| Formula | Space group | Functional | Result |
|---|---|---|---|
| CaCl2 (calcium chloride) | #225 | r2SCAN | unit cell volume (Z = 4) 301.0 Å³ |
| VAu | P21/m | r2SCAN | unit cell volume (4 atoms) 62.14 Å³; volume per atom 15.53 Å³ |
| Mo2TaTi2 | #166 | MACE-MPA-0 (machine-learned potential) | unit cell volume (hexagonal axes, Z = 3) 246.3 Å³ |
| BaSr2Ca2O5 | C2/m | PBEsol | unit cell volume 325.0 Å³; number of formula units Z 2; volume per atom 16.25 Å³ |
| Sn2GeSi5 | Pm | LDA | unit cell volume (8 atoms) 184.5 Å³; volume per atom 23.07 Å³ |
| fct FePt | - | SevenNet-0 (machine-learned potential) | unit cell volume 28.10 Å³; number of formula units Z 1; volume per atom 14.05 Å³ |
| C40 CrSi2 | P6222 | B3LYP | unit cell volume 106.6 Å³; number of atoms in the cell 9 |
| Cs2Pt(CN)4 | I4/mcm | r2SCAN | unit cell volume (44 atoms) 983.4 Å³ |
| AgAu4Nb | #123 | PBEsol | unit cell volume (6 atoms) 101.5 Å³ |
| RhW4 | #139 | r²SCAN+SOC | unit cell volume 156.3 Å³; number of formula units Z 2 |
| Al2CuW | #139 | MACE-MPA-0 (machine-learned potential) | unit cell volume 113.3 Å³; number of atoms in the cell 8 |
| TeAsCl | #156 | LDA | unit cell volume (3 atoms) 74.86 Å³ |
| TiHfCaBaO6 | #82 | LDA | unit cell volume 247.8 Å³; number of formula units Z 2 |
| Mg3AsP | P3m1 | r2SCAN | unit cell volume (Z = 1) 101.0 Å³ |
| CoLaSr2O5 | #51 | HSE06 | unit cell volume (18 atoms) 247.3 Å³ |
| NbHf3CN3 | #25 | r²SCAN-L | unit cell volume 92.75 Å³; number of atoms in the cell 8 |
| YCrGeO5 | Pbam | r²SCAN+U | unit cell volume 353.0 Å³; number of atoms in the cell 32 |
| ZnCdCs4Ge2 | #12 | MACE-MPA-0 (machine-learned potential) | unit cell volume (16 atoms) 659.8 Å³ |
| Ca2Sr2As2S | #139 | LDA | unit cell volume 396.2 Å³; number of atoms in the cell 14 |
| GaTlO2 | #122 | r2SCAN | unit cell volume 255.7 Å³; number of formula units Z 4 |
| Ge9Si2C5 | #6 | LDA | unit cell volume 261.7 Å³; number of formula units Z 1 |
| hexagonal-diamond Ge | P63/mmc | revPBE | unit cell volume (4 atoms) 98.42 Å³ |
| Al2Nb3C | #213 | r2SCAN | unit cell volume (Z = 4) 357.1 Å³ |
| Bi2MnTm6 | #189 | r2SCAN | unit cell volume (Z = 1) 245.4 Å³; volume per atom 27.27 Å³ |